Computed values

r²SCAN+U, from the elastic constants predicts that PbCu6O8 (Fm-3m) has a compressional wave speed in the polycrystal of 5.73 km s⁻¹, a transverse elastic wave velocity vt of the polycrystalline material of 2.66 km s⁻¹ and a Debye temperature θD calculated from elastic constants of 377 K.